| crystal | symmetry | system | observed | functional | remark | computed band gap [eV] |
|---|---|---|---|---|---|---|
| Cu5Au2Ga | I4/mmm, no. 139 | - | - | r2SCAN | - | 0.00 |
| Rb2CuP | Cmcm, no. 63 | - | - | MS-B86bl | - | 1.37 |
| Sr3LaNb3O12 | R3, no. 146 | - | - | HSE06 | - | 4.73 |
| V4SeTe7 | P3m1, no. 156 | - | - | rev-vdW-DF2 | - | 0.00 |
| calcite CaCO3 | R-3c | at 2.5 GPa | - | SCAN | - | 5.80 |
| HfRu2Te6 | Pc | - | - | r2SCAN+rVV10 | - | 0.00 |
| MgPb2SnSe4 | C2/m, no. 12 | - | - | HISS+SOC | - | 0.53 |
| TlSe-type TlInTe2 | - | geometry from r2SCAN plus rVV10 nonlocal correlation | band gap = 0.86 eV (indirect) | HISS | - | 1.10 |
| Pt3TeSe5 | R3, no. 146 | - | - | HSE06+D3(BJ) | - | 0.00 |
| PdCu4Ag2In2 | C2/m | - | - | HSE06 | doubtful: it relaxed to a cell whose proportions differ from the given one's by over 8% | 0.00 |
| PdNiSb4 | P4/mmm, no. 123 | - | - | r2SCAN | - | 0.00 |
| Fr3La(AsO4)2 | P-3m1, no. 164 | - | - | r2SCAN | - | 4.53 |
| B4P3N | Imm2 | - | - | evGW@r2SCAN | - | 1.11 |
| HfZrV2Ge2 | I4mm, no. 107 | - | - | BLYP | - | 0.00 |
| RbAgO2 | Cmcm, no. 63 | - | - | HSE06 | - | 2.74 |
| Mn2Al3Ga3 | C222, no. 21 | - | - | optB86b-vdW | - | 0.00 |
| ZnSiN2 | R-3m, no. 166 | +2.4% uniaxial deformation along [0001], cell otherwise fixed | - | HSE06@PBE | - | 3.53 |
| Sc4Cu2In5 | P2/m, no. 10 | - | - | r2SCAN | - | 0.00 |
| SrY2Sn2 | P4/mbm, no. 127 | - | - | HSE06 | - | 0.00 |
| TlIBr4 | C2/c, no. 15 | - | - | HSE06 | - | 1.77 |
| Zn3FeCr8Se16 | R3m, no. 160 | - | - | HSE06 | - | 1.25 |
| Y6Co2Pt | Immm, no. 71 | - | - | r2SCAN | - | 0.00 |
| CsGdZnSe3 | Cmcm, no. 63 | - | - | r2SCAN+rVV10 | - | 2.58 |
| La2Cr2O3S2 | I4/mmm, no. 139 | - | - | PBEsol | not the ground state | 0.00 |